compound  space group  functional  result
tetragonal AgRuZrSc  P4mm  PBEsol  unit cell volume (4 atoms) 72.08 Å³
trigonal AlGaInSb3  P3m1  PET-MAD-S 1.6 (machine-learned potential)  unit cell volume (6 atoms) 186.5 Å³; volume per atom 31.09 Å³
triclinic Bi8Ge3O18  P1  r2SCAN  conventional cell volume 463.4 Å³; number of atoms in the cell 29; volume per atom 15.98 Å³
monoclinic YBiFe6B8O24  P2  r²SCAN+U  unit cell volume (Z = 1) 402.8 Å³
rutile-type nickel difluoride  -  r2SCAN  volume of the unit cell (6 atoms) 66.06 Å³
Sn2SeTe  R-3m  PBE  unit cell volume (hexagonal axes, 12 atoms) 363.0 Å³
orthorhombic BiNb2Zr2Sb  Cmcm  HSE06  unit cell volume (24 atoms) 514.6 Å³
γ-nitrate of potash  -  PBE  cell volume (hexagonal axes) 251.2 Å³; number of formula units Z 3
monoclinic Ni3CoSi4  Pm  PBE  volume of the unit cell 96.82 Å³; number of atoms in the cell 8; volume per atom 12.10 Å³
orthorhombic MgSrBaAs2  Cmc21  r²SCAN+rVV10  cell volume V (20 atoms) 602.8 Å³; volume per atom 30.14 Å³
Bi12TiO20  I23  HSE06  unit cell volume 1071 Å³; number of formula units Z 2
Fe3MnNi12  P4/mmm  HISS  cell volume V (16 atoms) 180.2 Å³
trigonal In2NAs  P3m1  PBEsol  unit-cell volume 85.12 Å³; number of formula units Z 1
cubic VRu2Ge  Fm-3m  BLYP  unit cell volume 229.0 Å³; number of formula units Z 4
monoclinic MnCd5Se2Te4  Cm  MACE-MPA-0 (machine-learned potential)  unit cell volume 810.4 Å³; number of atoms in the cell 24
HoAu2  I4/mmm  r2SCAN  cell volume (6 atoms) 122.8 Å³; volume per atom 20.47 Å³